Crystal; Space group; Method; Remark; Net magnetic moment [μB/formula unit]
NiCo2Pt; P3m1; GGA-PBEsol; another spin order may be lower; 4.38
tetragonal As2Mn3O2Sr2; I-4m2, No. 119; GGA-PBEsol; another spin order may be lower; 4.19
cubic LaSn6Y; Fm-3m, No. 225; r²SCAN; -; 0.00
monoclinic InO6V2; C2/m, No. 12; optB88-vdW; other calculations of this phase find no net moment; 1.00
fresnoite-type H8N2O8V3; -; r²SCAN+U+rVV10; -; 1.00
tetragonal AgLuSe2; I4_1/amd, No. 141; r²SCAN+rVV10; -; 0.00
tetragonal Cd3GdLu2; P4/mmm, No. 123; r²SCAN; -; 7.9
orthorhombic Cr2Ge4Mn2Ni; Cmce, No. 64; GGA-PBE; another spin order may be lower; 9.96
orthorhombic O6RuZr2; Pmn2_1, No. 31; r²SCAN; -; 0.00
LiCa2V3O9; C2; r²SCAN; another spin order may be lower; 2.00
monoclinic FOSc; P2_1/m, No. 11; r²SCAN; -; 0.00
monoclinic Ge4MgNa7ScSe12; P2, No. 3; r²SCAN; -; 0.00